First-principles data

Compound	Space group	System	Functional	Remark	Result	experiment
magnesium platinum arsenide (MgPt$_{7}$As$_{2}$)	No. 139	-	r²SCAN	-	L* (CIELAB colour) 82; CIELAB a* (+ red, − green) 0.00; CIE b* 2; chroma C* 2	-
orthorhombic bismuth titanate	No. 41	-	r²SCAN	-	energy above hull (E$_{hull}$) 0.0 meV atom⁻¹; energy of cohesion 5.30 eV atom⁻¹; volumetric mass density 7.93 g/cm3; E$_{form}$ (SOC) -2.187 eV atom⁻¹	density 7.85 g/cm³ (orthorhombic)
andalusite-type Al$_{2}$GeO$_{5}$	-	-	r²SCAN	-	percent expansion of the a axis for 1% volume expansion 0.43; percentage b-axis strain at 1% volumetric strain 0.35; percent c-axis strain at 1% volumetric strain 0.22	-
amorphous Si-Ge-Se (31 at.% Ge and 31 at.% Se, balance Si)	-	-	r²SCAN+rVV10	a learned potential made the glass; this method failed its lab check; its conductivities tend to be low	κ$_{AF}$(600 K) 0.270 W m⁻¹ K⁻¹	-
Cd3Hg2ZnSe6	Pm	As substituting for Se (site 5 of 6), 1 in 12	PBEsol+D3	doubtful	total magnetic moment per cell 0.146 Bohr magnetons; largest on-site spin moment 0.047 Bohr magnetons	-
CuAu-type NiPt	-	+2.4% isotropic strain within the (100) plane	r²SCAN	-	net spin moment 0.6 μ_B/atom	unstrained NiPt (disordered, Fm-3m): saturation moment per atom 0.25 μB (disordered, vibrating sample magnetometer)
K2SrHgCl6	R3	-	HSE06	-	theoretical E$_{gap}$ 4.3 eV	-
CdGa$_{4}$Sb$_{4}$Se	No. 160	Ga-site Si (Si$_{Ga}$), site at 0 0 0.6, multiplicity 3, Wyckoff letter a	HSE06	-	(+1/0) CTL above the VBM 0.80 eV; (+1/0) CTL below the CBM 0.00 eV	-
VBr$_{4}$ (vanadium tetrabromide)	No. 111	-	r²SCAN+U+rVV10	-	shortest V–Br bond length 2.29 Å	-
Mo$_{2}$GeAs	No. 187	-	r²SCAN, with independent particles	-	imaginary part of the film's refractive index at 193 nm 3.00; film refractive index at 193 nm 2.45; thickness for OD 3 at 193 nm 34 nm	-
KI$_{2}$Br$_{6}$	No. 15	-	r²SCAN+rVV10	-	mean Bader effective charge Q$_{B}$ of K 0.88 e; mean Bader effective charge Q$_{B}$ of I 0.51 e; mean Bader effective charge Q$_{B}$ of Br -0.32 e	-
Co$_{2}$Ni$_{8}$Ir intermetallic	No. 12	-	r²SCAN	-	Co atomic magnetic moment μ(Co) 2.05 Bohr magnetons; Ir atomic magnetic moment μ(Ir) 0.71 Bohr magnetons	-
cesium tin telluride (Cs$_{2}$SnTe$_{3}$)	No. 2	temperature: 300	Boltzmann equation in PET-MAD, on a structure that the potential relaxed and DFT didn't	-	MLIP-BTE ⟨κ$_{lat}$⟩ at room temperature 0.27 W m⁻¹ K⁻¹; κ$_{L}$ along the highest-κ$_{L}$ direction (BTE, MLIP, 300 K) 0.34 W m⁻¹ K⁻¹; Boltzmann-transport lattice thermal conductivity κ$_{l}$ along the poorest-conducting direction at room temperature from a machine-learned force field 0.15 W m⁻¹ K⁻¹; ratio of largest to smallest principal lattice thermal conductivity at room temperature from the phonon Boltzmann equation with a machine-learnt potential 2.24; average isotopically pure lattice thermal conductivity at room temperature (BTE, machine-learning potential) 0.27 W m⁻¹ K⁻¹; mean frequency-normalised phonon linewidth at room temperature from MLIP-based Boltzmann transport 7.19 %	-
MnPtCu$_{2}$ intermetallic	No. 139	-	r²SCAN	-	magnitude of m$_{s}$(Mn) with SOC 3.96 Bohr magnetons; magnitude of m$_{s}$(Pt) with SOC 0.18 Bohr magnetons; net μ$_{spin}$ (SOC) 4.31 μB per formula unit	-
gold hafnium sulfide (Au$_{2}$HfS$_{3}$)	No. 2	-	r²SCAN+rVV10	-	net spin moment 0.0 μ_B/atom	-
ordered Bi$_{2}$Te$_{2.5}$S$_{0.5}$	No. 8	negative charge carriers (e⁻)	r²SCAN with spin–orbit coupling	The undoped crystal's own electrons and holes change the coefficient by 10 μV/K or more up to 10¹⁹ per cm³ at 300 K, up to 10¹⁹ at 600 K and up to 10²⁰ at 900 K, and the second set's often at heavier doping and lower temperature too. Those values hang on the gap, and on giving electrons and holes the same relaxation time. r2SCAN usually makes a gap too narrow. HSE06 gives these bands a gap of 0.04 eV	maximum S²σ/τ at room temperature 3.7 ×10¹⁰ W/(m K² s); maximum S²σ/τ at 600 K 7.3 ×10¹⁰ W/(m K² s); maximum S²σ/τ at 900 K 14 ×10¹⁰ W/(m K² s)	-
IrP$_{3}$O$_{9}$	No. 2	(01-1) surface, terminated by O over P	r²SCAN	-	surface energy per unit area 1.0 J/m²	-
copper tantalum tungsten sulfide (Cu$_{8}$Ta$_{2}$WS$_{12}$)	No. 121	-	r²SCAN+rVV10	-	net spin moment 0.0 μ_B/atom	-
AuAg$_{4}$In$_{7}$ intermetallic	No. 38	neutral interstitial Au (Au$_{i}$), 24-site supercell, all Δμ = 0 relative to the elemental phases	HSE06	doubtful: it includes the strain energy of another functional's geometry	E$_{f}$ -0.3 eV	-
SrRhGa4Ge2	P4/mmm	-	r²SCAN	-	shear modulus 22.8 GPa; modulus of elasticity 62.4 GPa; negative ratio of transverse to axial strain 0.37; volumetric mass density 6.61 g/cm3; K 79.9 GPa; universal anisotropy index A^U 0.55	-
palladium vanadium sulfide (PdVS$_{2}$)	No. 187	(0001) surface, terminated by S over V	r²SCAN	-	work function 5.9 eV	-
V$_{2}$Pd$_{8}$Sn intermetallic	No. 12	-	r²SCAN	-	main component V$_{zz}$ of the EFG tensor at V 1.68 ×10²¹ V/m²; η$_{Q}$(V) 0.60; magnitude of the V quadrupole coupling constant 2.11 MHz; position of the highest-frequency peak in the vanadium NQR spectrum 0.435 MHz; main component V$_{zz}$ of the EFG tensor at Sn -7.44 ×10²¹ V/m²; η$_{Q}$(Sn) 0.27	-
radium calcium oxide (Ra$_{3}$CaO$_{4}$)	No. 65	-	PBEsol	-	minimum optical phonon frequency ω$_{min}$ at the Γ point (imaginary modes negative) -140.7 1/cm; orientationally averaged electronic relative permittivity ε$_{r}$,∞ 4.409; polarization-averaged long-wavelength refractive index 2.100	-
ScSe (100) (Fm-3m) on ZnCO$_{3}$ (10-14) (R-3c)	-	-	r²SCAN+rVV10	-	shortest film–substrate distance 2.10 Å; interface dipole (ID) -0.551 eV	-
ordered Hg$_{0.5}$Cd$_{0.5}$S	No. 33	(110) surface, terminated by HgS over HgS and, on the other side, terminated by HgS over CdS	r²SCAN+rVV10	-	γ$_{avg}$ 0.40 J/m²; average isotropic surface stress (positive = tensile) 0.0 N/m	-
CaAg$_{2}$Al$_{3}$ intermetallic	No. 191	-	r²SCAN, harmonic	-	r2SCAN wavenumber of the lowest Γ-point optical phonon (negative when imaginary) 103 1/cm; highest zone-centre mode frequency from r²SCAN, neglecting LO–TO splitting 393 1/cm; lowest r2SCAN phonon frequency at zone-boundary points q = G/2 (negative if imaginary) 64 1/cm; r2SCAN imaginary soft-mode frequency (most negative value, 0 if none) 0 1/cm; max. phonon freq. (r2SCAN) 403 1/cm; centre of gravity of the r²SCAN vibrational density of states 176 1/cm	-
cesium lithium titanium oxide (Cs$_{3}$LiTi$_{7}$O$_{16}$)	No. 1	interstitial Cs (Cs$_{i}$)	r²SCAN with HSE06 band edges	further charges may be stable	(+1/0) CTL above the VBM 3.82 eV; (+1/0) CTL below the CBM 0.74 eV	-
MgPdZn$_{2}$ intermetallic	No. 123	-	SevenNet-0 (machine-learned potential)	-	C44 23.98 GPa; ν$_{VRH}$ 0.414	-
Al2SbAs	I-42d	-	r²SCAN and r²SCAN+rVV10	signs depend on the cell's orientation	linear electrooptic coefficient r41 (ionic term) -0.57 pm/V; linear electrooptic coefficient r63 (ionic term) -0.59 pm/V	-
BaSrNiPtPb$_{6}$	No. 38	-	SCAN	-	theoretical E$_{gap}$ 0.0 eV	-
barium magnesium aluminum germanide (Ba$_{2}$MgAl$_{3}$Ge$_{4}$)	No. 115	-	r²SCAN	-	bulk modulus B$_{0}$ 55 GPa	-
anatase TiO2	I41/amd	La on Ti's site, in the growth that favours it most	r²SCAN with HSE06 band edges	-	ΔH$_{f}$ (E$_{F}$ = E$_{VBM}$ + E$_{g}$/2) 3.97 eV	-